Calculated properties

o-HfO₂ in Pca2₁, Al on the Hf site next to Ti on the Hf site | HSE06 | binding energy (positive if they attract) (Fermi level at mid-gap): 0.21 eV | binding energy (positive if they attract) (between neutral defects): 0.22 eV
alpha-Al₂O₃ in R3̄c, C on the Al site next to Ga on the Al site | HSE06 (remark: C_Al–Ga_Al(-5) can rearrange into a lower defect; C_Al–Ga_Al(-5) has rearranged away from the named sites; the host may rearrange around C_Al–Ga_Al(-5); some electrons of C_Al–Ga_Al(-5) may be the host's own; C_Al–Ga_Al(-5) may not be converged; the host may rearrange around C_Al(-3); some electrons of Ga_Al(-2) may be the host's own) | binding energy (positive if they attract) (C_Al(-3) + Ga_Al(-2) → C_Al–Ga_Al(-5)): 1.59 eV
wurtzite GaN in P6₃mc, Sc on the Ga site next to a vacancy on the N sublattice | HSE06 | binding energy (positive if they attract) (Sc_Ga(0) + v_N(+3) → Sc_Ga–v_N(+3)): -0.10 eV | binding energy (positive if they attract) (Sc_Ga(0) + v_N(+2) → Sc_Ga–v_N(+2)): 0.07 eV | binding energy (positive if they attract) (Sc_Ga(0) + v_N(+1) → Sc_Ga–v_N(+1)): 0.10 eV | binding energy (positive if they attract) (Sc_Ga(0) + v_N(0) → Sc_Ga–v_N(0)): 0.51 eV | binding energy (positive if they attract) (Sc_Ga(0) + v_N(-1) → Sc_Ga–v_N(-1)): 0.61 eV
h-BN in P6₃/mmc, Al on the B site next to Be on the B site | HSE06 | binding energy (positive if they attract) (Al_B(0) + Be_B(0) + h⁺ → Al_B–Be_B(+1)): 0.67 eV | binding energy (positive if they attract) (Al_B(0) + Be_B(0) → Al_B–Be_B(0)): 0.59 eV | binding energy (positive if they attract) (Al_B(0) + Be_B(-1) → Al_B–Be_B(-1)): 0.05 eV
β-Ga₂O₃, Hf on the Ga site next to Ti on the Ga site | PBE0 | binding energy (positive if they attract) (Hf_Ga(+1) + Ti_Ga(+1) → Hf_Ga–Ti_Ga(+2)): -0.30 eV | binding energy (positive if they attract) (Hf_Ga(+1) + Ti_Ga(0) → Hf_Ga–Ti_Ga(+1)): 0.08 eV
bixbyite In₂O₃ in Ia3̄, C on the O site next to Mo on the In site | HSE06 (remark: a level of C_O–Mo_In may be missing) | binding energy (positive if they attract) (C_O(+2) + Mo_In(+1) → C_O–Mo_In(+3)): 0.62 eV | binding energy (positive if they attract) (C_O(+2) + Mo_In(+1) + 2 e⁻ → C_O–Mo_In(+1)): 2.01 eV
HfZrO₄ in Pc, La on the Zr site next to W on the Hf site, long-range-ordered alloy | r²SCAN (remark: La_Zr–W_Hf(-7) may not be converged; some electrons of La_Zr–W_Hf(-7) may be the host's own; the host may rearrange around La_Zr–W_Hf(-7); some electrons of W_Hf(-6) may be the host's own; W_Hf(-6) may not be converged; the host may rearrange around W_Hf(-6)) | binding energy (positive if they attract) (La_Zr(-1) + W_Hf(-6) → La_Zr–W_Hf(-7)): -0.25 eV
alpha-quartz SiO₂ in P3₂21, Zr on the Si site next to a vacancy on the O sublattice | HSE06 (remark: Zr_Si–v_O(+2) may not be converged) | binding energy (positive if they attract) (Fermi level at the valence band's top): 1.74 eV
zinc-blende SiC, B on the Si site next to an interstitial H atom | HSE06 | binding energy (positive if they attract) (Fermi level at the valence band's top): 1.89 eV | binding energy (positive if they attract) (Fermi level at mid-gap): 2.29 eV | binding energy (positive if they attract) (Fermi level at the conduction band's bottom): 1.32 eV | binding energy (positive if they attract) (between neutral defects): 4.12 eV
monoclinic ZrO₂ in P2₁/c, Al on the Zr site next to C on the O site | HSE06 | binding energy (positive if they attract) (Fermi level at mid-gap): 3.19 eV | binding energy (positive if they attract) (Fermi level at the conduction band's bottom): -0.33 eV | binding energy (positive if they attract) (between neutral defects): 3.41 eV
HfSiO4 in I41/amd, B on Si's site next to La on Hf's site | HSE06 | binding energy (positive if they attract) (B_Si(+1) + La_Hf(-1) → B_Si–La_Hf(0)): 1.58 eV | binding energy (positive if they attract) (B_Si(0) + La_Hf(-1) → B_Si–La_Hf(-1)): 0.61 eV | binding energy (positive if they attract) (B_Si(-1) + La_Hf(-1) → B_Si–La_Hf(-2)): -0.08 eV
diamond cubic Si, substitutional Ge impurity next to a substitutional In impurity | r²SCAN | binding energy (positive if they attract) (Ge_Si(0) + In_Si(-1) → Ge_Si–In_Si(-1)): 0.03 eV
InGaZnO₄ in P2/m, Li on the Zn site next to a vacancy on the Ga sublattice, long-range-ordered alloy | PBE0 (remark: Li_Zn–v_Ga(-4) can rearrange into a lower defect; Li_Zn–v_Ga(-4) may not be converged; Li_Zn–v_Ga can rearrange into a lower defect; v_Ga can rearrange into a lower defect) | binding energy (positive if they attract) (Li_Zn(-1) + v_Ga(-3) → Li_Zn–v_Ga(-4)): -1.16 eV
zinc-blende GaAs, Ga antisite on the As site next to Sn on the Ga site | HSE06 (remark: Ga_As–Sn_Ga(+1) can rearrange into a lower defect) | binding energy (positive if they attract) (Fermi level at the valence band's top): 0.30 eV
beta-Si₃N₄, O on the N site next to an interstitial O atom | HSE06 (remark: the host may rearrange around O_i(-2)) | binding energy (positive if they attract) (O_N(+1) + O_i(-2) → O_N–O_i(-1)): 3.35 eV
rutile GeO2 in P42/mnm, Si on Ge's site next to a vacancy of Ge | PBE0 (remark: Si_Ge–v_Ge(-4) may not be converged; Si_Ge–v_Ge can rearrange into a lower defect; v_Ge(-4) may not be converged; v_Ge can rearrange into a lower defect) | binding energy (positive if they attract) (Si_Ge(0) + v_Ge(-4) → Si_Ge–v_Ge(-4)): 0.22 eV
C in Fd-3m, Ge on C's site next to O on C's site | HSE06 | binding energy (positive if they attract) (Fermi level at the valence band's top): 1.95 eV | binding energy (positive if they attract) (Fermi level at mid-gap): 2.02 eV | binding energy (positive if they attract) (Fermi level at the conduction band's bottom): 3.14 eV | binding energy (positive if they attract) (between neutral defects): 2.02 eV
diamond-cubic Ge, substitutional C impurity next to a substitutional Si impurity | HSE06 | binding energy (positive if they attract) (C_Ge(0) + Si_Ge(0) → C_Ge–Si_Ge(0)): 0.11 eV